PET-OMAD, quasi-harmonic to first order, at constant pressure (on a structure that the potential relaxed and DFT didn't) run on cubic TiTaW2 (space group Fm-3m) finished: heat capacity at constant pressure at 300 K by a learned potential = 96.0 J/(mol K)
a learned potential, quasi-harmonic to first order, at constant pressure, on a structure that the potential relaxed and DFT didn't run on orthorhombic Na3TbCd2Pb2 (space group Fmm2) finished: heat capacity at constant pressure at 300 K by a learned potential = 202.4 J/(mol K)
a learned potential, quasi-harmonic to first order, at constant pressure, on a structure that the potential relaxed and DFT didn't run on tetragonal Ir5CuZn2B2 (space group P4/mbm) finished: heat capacity at constant pressure at 300 K by a learned potential = 225 J/(mol K)
a learned potential, quasi-harmonic to first order, at constant pressure, on a structure that the potential relaxed and DFT didn't run on tetragonal MgPd6PbB (space group P4/nmm) finished: heat capacity at constant pressure at 300 K by a learned potential = 210.6 J/(mol K)
a learned potential, quasi-harmonic to first order, at constant pressure, on a structure that the potential relaxed and DFT didn't run on tetragonal W5SiB2 (space group I4/mcm) finished: heat capacity at constant pressure at 300 K by a learned potential = 169.6 J/(mol K)
a learned potential, quasi-harmonic to first order, at constant pressure, on a structure that the potential relaxed and DFT didn't run on cubic La4Sn3 (space group I-43d) finished: heat capacity at constant pressure at 300 K by a learned potential = 172.9 J/(mol K)
a learned potential, quasi-harmonic to first order, at constant pressure, on a structure that the potential relaxed and DFT didn't run on HoTcB2 (space group Pnma) finished: heat capacity at constant pressure at 300 K by a learned potential = 77.6 J/(mol K)
PET-OMAD, quasi-harmonic to first order, at constant pressure (on a structure that the potential relaxed and DFT didn't) run on hexagonal Nb3SnB4 (space group P-6m2) finished: heat capacity at constant pressure at 300 K by a learned potential = 150.4 J/(mol K)
a learned potential, quasi-harmonic to first order, at constant pressure, on a structure that the potential relaxed and DFT didn't run on cubic RbZr2P3O12 (space group P2_13) finished: heat capacity at constant pressure at 300 K by a learned potential = 297 J/(mol K)
a learned potential, quasi-harmonic to first order, at constant pressure, on a structure that the potential relaxed and DFT didn't run on monoclinic BeB2C2 (space group Cc) finished: heat capacity at constant pressure at 300 K by a learned potential = 56.0 J/(mol K)
a learned potential, quasi-harmonic to first order, at constant pressure, on a structure that the potential relaxed and DFT didn't run on triclinic Na3LuH2Si2O8 (space group P-1) finished: heat capacity at constant pressure at 300 K by a learned potential = 270 J/(mol K)
a learned potential, quasi-harmonic to first order, at constant pressure, on a structure that the potential relaxed and DFT didn't run on orthorhombic La2Pd3Ge5 (space group Ibam) finished: heat capacity at constant pressure at 300 K by a learned potential = 244 J/(mol K)
PET-OMAD, quasi-harmonic to first order, at constant pressure (on a structure that the potential relaxed and DFT didn't) run on trigonal MgBe2P2 (space group P-3m1) finished: heat capacity at constant pressure at 300 K by a learned potential = 101.0 J/(mol K)
a learned potential, quasi-harmonic to first order, at constant pressure, on a structure that the potential relaxed and DFT didn't run on orthorhombic TaNbSn (space group Cmcm) finished: heat capacity at constant pressure at 300 K by a learned potential = 72.3 J/(mol K)
a learned potential, quasi-harmonic to first order, at constant pressure, on a structure that the potential relaxed and DFT didn't run on tetragonal Ga5Si11As4 (space group P-4m2) finished: heat capacity at constant pressure at 300 K by a learned potential = 430 J/(mol K)
a learned potential, quasi-harmonic to first order, at constant pressure, on a structure that the potential relaxed and DFT didn't run on hexagonal Zr5Bi3As (space group P6_3/mcm) finished: heat capacity at constant pressure at 300 K by a learned potential = 219.6 J/(mol K)